{"formula": "Sc6TeO12", "sg": "R-3", "xc": "DFT-r2SCAN", "volume of the unit cell (hexagonal axes) [Å³]": 651.6, "number of atoms in the cell": 57, "volume per atom [Å³]": 11.43}
{"formula": "CsNaZnS2", "sg": "C2/c", "xc": "PET-OMAD-S (machine-learned potential)", "volume of the conventional unit cell (20 atoms) [Å³]": 514.7}
{"formula": "AuBr", "sg": "P3_221", "xc": "HSE06+D3", "unit cell volume (6 atoms) [Å³]": 170.7}
{"formula": "KAgSnF6", "sg": "P312", "xc": "DFT-PBEsol", "volume of the unit cell [Å³]": 164.9, "number of formula units Z": 1}